With r2SCAN, we obtain for Rb<sub>2</sub>CdGe (space group Cmcm, orthorhombic) a volume of the unit cell of 598.0 Å³ and a number of formula units Z of 4.
Calculations on Nb2CoIr (space group P4/mmm) with r2SCAN yield a volume of the unit cell of 59.72 Å³ and a number of atoms in the cell of 4.
With rev-vdW-DF2, we obtain for CsAuZnTe<sub>2</sub> (space group Cmme, orthorhombic) a volume of the unit cell of 701.9 Å³, a number of formula units Z of 4 and a volume per atom of 35.10 Å³.
With r2SCAN, we obtain for ZnAl<sub>2</sub>B<sub>2</sub>ON<sub>4</sub> (space group P2<sub>1</sub>, monoclinic) a volume of the unit cell (20 atoms) of 193.8 Å³.
With r2SCAN, we obtain for Cu<sub>2</sub>Se (space group Pn-3m, cubic) a volume of the unit cell of 138.7 Å³ and a number of atoms in the cell of 6.
With PBEsol, we obtain for CuCdAlTe<sub>3</sub> (space group Cm, monoclinic) a volume of the unit cell of 348.9 Å³ and a number of formula units Z of 2.
With r2SCAN, we obtain for GeAs (space group Cmcm) a volume of the unit cell (8 atoms) of 171.6 Å³.
Calculations on Li<sub>8</sub>Tc<sub>6</sub>O<sub>25</sub> (space group P1, triclinic) with r2SCAN yield a volume of the unit cell of 478.5 Å³ and a number of atoms in the cell of 39.
With MACE-MPA-0 (machine-learned potential), we obtain for Sr<sub>2</sub>Bi<sub>2</sub>S<sub>7</sub> (space group Imma, orthorhombic) a volume of the unit cell of 1179 Å³, a number of atoms in the cell of 44 and a volume per atom of 26.80 Å³.
With PET-OMAD-S (machine-learned potential), we obtain for GaAl<sub>2</sub>Sb<sub>3</sub> (space group C222, orthorhombic) a volume of the unit cell of 694.4 Å³ and a number of formula units Z of 4.
With HISS+SOC, we obtain for Mg2SiSn (space group I4/mmm) a volume of the unit cell of 162.2 Å³ and a number of formula units Z of 2.
Calculations on YbPo (space group Fm-3m, cubic) with TM yield a volume of the unit cell (8 atoms) of 256.3 Å³ and a volume per atom of 32.04 Å³.
Calculations on CuZrO<sub>3</sub> (space group P-1, triclinic) with r2SCAN yield a volume of the unit cell of 800.8 Å³ and a number of formula units Z of 14.
With HSE06, we obtain for GaAlB<sub>3</sub>N<sub>5</sub> (space group R3m, rhombohedral) a volume of the unit cell (hexagonal axes) of 233.4 Å³ and a number of atoms in the cell of 30.
With r2SCAN, we obtain for Ba2GeS3F2 (space group Pnma) a volume of the unit cell of 737.0 Å³, a number of formula units Z of 4 and a volume per atom of 23.03 Å³.
With SevenNet-l3i5 (machine-learned potential), we obtain for Cs2ZnF5 (space group P4/mmm) a volume of the unit cell (Z = 1) of 182.1 Å³.